| Compound | Space group | Functional | Optical absorption edge at 1 μm⁻¹ (direct transitions only) [eV] | Theoretical absorption onset relative to the band gap [eV] | Optical absorption edge at 10 μm⁻¹ (direct transitions only) [eV] | α at 589 nm (direct transitions only) [per μm] | Ideal solar conversion efficiency of a 0.5 micron thick PV cell without phonon-assisted absorption [%] |
|---|---|---|---|---|---|---|---|
| BaCaCdBr6 | P-31c | r²SCAN+rVV10 shifted to the HSE06 gap | 4.91 | 0.05 | 5.21 | 0.00 | 0.0 |
| Ca2Ge7O16 | P-4b2, tetragonal | r²SCAN shifted to the HSE06 gap | 5.20 | 0.15 | 6.29 | 0.00 | 0.0 |
| Li2HgSiO4 | I-42m, tetragonal | r²SCAN shifted to the HSE06 gap | 3.80 | 1.06 | 4.33 | 0.00 | 0.2 |
| TiSn2O6 | P42/mnm, tetragonal | r²SCAN shifted to the HSE06 gap | 4.43 | 0.89 | 5.08 | 0.00 | 0.0 |
| BaPb2Cl6 | P-31m, trigonal | r²SCAN shifted to the HSE06 gap+SOC | 4.24 | 0.34 | 4.46 | 0.00 | 0.0 |
| C8H7N3O3S | P-1 | r²SCAN+rVV10 shifted to the HSE06 gap | 4.16 | 0.09 | 4.68 | 0.00 | 0.0 |
| Rb2Hg3Cl8 | C2/m | r²SCAN+rVV10 shifted to the HSE06 gap | 4.33 | 0.18 | 4.67 | 0.00 | 0.0 |
| FrCoBr3 | P63/mmc, hexagonal | r²SCAN+U+rVV10 shifted to the HSE06 gap | 3.94 | 0.11 | 4.37 | 0.00 | 0.1 |
| C4H5AgN2 | P21/c | r²SCAN+rVV10 shifted to the HSE06 gap | 4.74 | 0.16 | 5.05 | 0.00 | 0.0 |